DFT results

Formula	Symmetry	Case	Theory	Remark	Result
trigonal Ba2H3I	P-3m1	neutral I-site vacancy (VI), supercell of 24 atoms	DFT-r2SCAN	-	net spin moment of the cell 1 μB; largest spin moment on one atom 0.012 μB
monoclinic SrGe2O5	C2/c	Ga incorporated on the Ge sublattice (GaGe) (6-fold site), 1-in-8 replacement	DFT-r2SCAN	-	net spin moment of the cell 1 μB; largest spin moment on one atom 0.290 μB
hexagonal ordered MoS0.5SeTe0.5	P-6m2	neutral Mo-site vacancy (VMo) (next to 3 Se and 3 Te), supercell of 36 atoms	N12	doubtful	net spin moment of the cell 0.101 μB; largest spin moment on one atom 0.016 μB
Cs2CoS2F	P-3m1	Ba substituting for Cs, 1 in 8	MS0	doubtful: the run may have ended in a false, metastable or unconverged electronic or spin state	net spin moment of the cell 1 μB; largest spin moment on one atom 1.249 μB
orthorhombic Y3VO7	C2221	neutral Y-site vacancy (v_Y) (6-fold site), supercell of 44 atoms	DFT-r2SCAN	-	net spin moment of the cell 3 μB; largest spin moment on one atom 0.688 μB
GaAs (gallium monoarsenide)	-	Ir incorporated on the Ga sublattice (IrGa), 1-in-16 replacement	DD-RSH-CAM	-	net spin moment of the cell 1.998 μB; largest spin moment on one atom 1.031 μB
monoclinic Rb2OsF2Br4	C2/m	Ta incorporated on the Os sublattice (TaOs), 1-in-4 replacement	MS-PBEl	doubtful: the moment doesn't fit the electron count, so bands are partly filled on this k-mesh	net spin moment of the cell 6.62 μB; largest spin moment on one atom 1.567 μB
Li3N	P6/mmm	C substituting for N, 1 in 8	WC	-	net spin moment of the cell 0.967 μB; largest spin moment on one atom 0.204 μB
Cd6SSe2Te3	P-4m2	neutral Cd-on-Te antisite (site 1 of 2), 24-atom cell	AM05	-	net spin moment of the cell 0.004 μB; largest spin moment on one atom 0.000 μB
orthorhombic ordered MgS0.25Te0.75	Pmn21	Sb incorporated on the S sublattice (SbS), 1-in-4 replacement	PBEsol+SOC	-	net spin moment of the cell 0.907 μB; largest spin moment on one atom 0.210 μB; largest orbital moment on one atom, in size 0.071 μB
Mg5Zn3Se8	Cmm2	Bi substituting for Zn (site 2 of 2), 1 in 6	DFT-r2SCAN	-	net spin moment of the cell 1.001 μB; largest spin moment on one atom 0.313 μB
KRhO2	R-3m	N substituting for O, 7.14% N	DFT-PBEsol	-	net spin moment of the cell 1 μB; largest spin moment on one atom 0.236 μB
orthorhombic InCuHfSe3	Cmcm	Pb incorporated on the In sublattice (PbIn), 1-in-6 replacement	r²SCAN+rVV10	doubtful: the moment doesn't fit the electron count, so bands are partly filled on this k-mesh	net spin moment of the cell 0.878 μB; largest spin moment on one atom 0.077 μB
tetragonal ordered Mg0.875Zn0.125O	P4/mmm	neutral Mg-site vacancy (VMg) (site 4 of 4), supercell of 32 atoms	DFT-r2SCAN	-	net spin moment of the cell 2 μB; largest spin moment on one atom 0.203 μB
monoclinic LuO2	C2/m	As incorporated on the O sublattice (AsO) (next to 1 O), 1-in-16 replacement	DFT-PBEsol	-	net spin moment of the cell 1 μB; largest spin moment on one atom 0.144 μB
tetragonal Y2Co4Si3P	P4mm	Ni incorporated on the Co sublattice (NiCo) (next to 4 Si), 1-in-16 replacement	DFT-r2SCAN	doubtful	net spin moment of the cell 7.425 μB
rhombohedral RbLi2InCl6	R-3	neutral H in an interstitial position (H_i), supercell of 30 atoms	DFT-r2SCAN	-	net spin moment of the cell 1 μB; largest spin moment on one atom 0.315 μB
monoclinic ordered Mg0.375Cd0.625Se	Pm	As incorporated on the Se sublattice (AsSe) (site 6 of 6), 1-in-16 replacement	AM05	-	net spin moment of the cell 1 μB; largest spin moment on one atom 0.536 μB
cubic Ra2IrNiO6	Fm-3m	Au incorporated on the Ni sublattice (AuNi), 1-in-4 replacement	r²SCAN+rVV10	doubtful: the moment doesn't fit the electron count, so bands are partly filled on this k-mesh	net spin moment of the cell 18.28 μB; largest spin moment on one atom 1.749 μB
trigonal TiMo2Se2Te4	P3m1	Bi incorporated on the Te sublattice (BiTe) (site 2 of 4), 1-in-16 replacement	SCAN+rVV10	doubtful: the cell isn't fully relaxed	net spin moment of the cell 1.034 μB; largest spin moment on one atom 0.147 μB
monoclinic Mo4Cr2S4AsSe7	Cm	intermediate pair configuration	r²SCAN+rVV10	doubtful: the moment doesn't fit the electron count, so bands are partly filled on this k-mesh	net spin moment of the cell 8.125 μB; largest spin moment on one atom 2.416 μB
orthorhombic MgZrTiO5	Cmc21	N incorporated on the O sublattice (NO) (site 5 of 5), with 10% nitrogen	MGGAC	-	net spin moment of the cell 1.002 μB; largest spin moment on one atom 0.592 μB
tetragonal Ba5Hf4S13	I4/mmm	Rb incorporated on the Ba sublattice (RbBa) (site 2 of 3), 1-in-10 replacement	DFT-r2SCAN	doubtful: the moment doesn't fit the electron count, so bands are partly filled on this k-mesh	net spin moment of the cell 0.555 μB; largest spin moment on one atom 0.058 μB
Zn2Si2P3As	C2	Ge substituting for As, 1 in 4	mBJ	doubtful	net spin moment of the cell 0.112 μB; largest spin moment on one atom 0.035 μB
tetragonal SrYCr2O8	I-4m2	Mn incorporated on the Cr sublattice (MnCr) (site 2 of 2), 1-in-6 replacement	HISS	-	net spin moment of the cell 4 μB; largest spin moment on one atom 1.724 μB
orthorhombic Ta2O5 (ditantalum pentoxide)	Pmmn	Cr incorporated on the Ta sublattice (CrTa), with 25% chromium	DFT-r2SCAN	-	net spin moment of the cell 1 μB
Li8TeSe3O16	P2	neutral Li vacancy (site 2 of 5), 28-atom cell	WC	-	net spin moment of the cell 1 μB; largest spin moment on one atom 0.365 μB
trigonal Al2B6N5P3	P3m1	S incorporated on the P sublattice (SP) (site 1 of 3), with 16.7% sulfur	TM	doubtful	net spin moment of the cell 0.175 μB; largest spin moment on one atom 0.025 μB
cubic Li2O (dilithium oxide)	Fm-3m	Be incorporated on the Li sublattice (BeLi), 1-in-32 replacement	rSCAN	doubtful: the moment doesn't fit the electron count, so bands are partly filled on this k-mesh	net spin moment of the cell 0.704 μB; largest spin moment on one atom 0.006 μB
orthorhombic Ba3VO6	Cmc21	Cs incorporated on the Ba sublattice (Cs_Ba) (7-fold site), with 8.33% cesium	DFT-PBEsol	doubtful: the cells may differ in a second way, such as a distortion that only some of them made, so their differences needn't come from the stated change	net spin moment of the cell 5 μB
Cs2UBr6	Fm-3m	Ta substituting for U, 1 in 4	GAM	-	net spin moment of the cell 7 μB; largest spin moment on one atom 2.327 μB
rhombohedral ordered Cd0.75Zn0.25S	R3m	neutral native Zn interstitial (Zn_i), supercell of 32 atoms	DFT (LDA)	-	net spin moment of the cell 0.000 μB; largest spin moment on one atom 0.000 μB